Simulation summary

RuIrNiAl<sub>3</sub> (P3m1)
functional: r2SCAN
density of states within about 0.2 eV of the Fermi level: 0.424 states/eV per atom
Drude plasma energy (mean over directions): 4.563 eV
Drude plasma energy (in the basal plane): 4.540 eV
Drude plasma energy (along c): 4.607 eV
resistivity times mean free path, ρλ (mean over directions): 14.36 10⁻¹⁶ Ω m²
resistivity times mean free path, ρλ (in the basal plane): 14.01 10⁻¹⁶ Ω m²

WRh<sub>4</sub> (I4/mmm)
functional: LDA
density of states within about 0.2 eV of the Fermi level: 1.013 states/eV per atom

V<sub>5</sub>Al (Cmmm)
functional: HISS
density of states within about 0.2 eV of the Fermi level: 0.506 states/eV per atom

VMoP2 (P-3m1), (10-10) surface, 5.4 Å film
functional: AM05
density of states within about 0.2 eV of the Fermi level: 0.684 states/eV per atom

MnFe<sub>5</sub>In<sub>4</sub> (P4/mmm)
functional: HISS
remark: doubtful: the cell isn't fully relaxed
density of states within about 0.2 eV of the Fermi level: 0.241 states/eV per atom
spin polarisation near the Fermi level: -2.44 %
largest spin moment on one atom: 4.272 μB

Nb<sub>6</sub>Cu<sub>7</sub> (10-11) surface (R-3m), 8.4 Å film
functional: HISS
density of states within about 0.2 eV of the Fermi level: 0.567 states/eV per atom

WCu<sub>8</sub> (I4/mmm), on the lattice of WNi8
functional: BEEF-vdW
density of states within about 0.2 eV of the Fermi level: 0.623 states/eV per atom

Al<sub>2</sub>B<sub>3</sub>N<sub>3</sub>As<sub>2</sub> (R3m), on the lattice of Al2B3N3P2
functional: r2SCAN+rVV10
density of states within about 0.2 eV of the Fermi level: 0.121 states/eV per atom

NiAg<sub>5</sub> (Cmmm), +0.75% biaxial strain in the (001) plane
functional: LDA (VWN)
density of states within about 0.2 eV of the Fermi level: 0.391 states/eV per atom

CoNiCu3 (I4mm), (110) surface, 7.0 Å film
functional: r2SCAN
density of states within about 0.2 eV of the Fermi level: 0.625 states/eV per atom
spin polarisation near the Fermi level: -57.51 %
largest spin moment on one atom: 2.070 μB

Ca4CdSn2 (R-3m)
functional: r2SCAN
density of states within about 0.2 eV of the Fermi level: 0.164 states/eV per atom

Ni<sub>3</sub>Ag<sub>3</sub>Sn<sub>2</sub> (P-6m2)
functional: HSE06
density of states within about 0.2 eV of the Fermi level: 0.360 states/eV per atom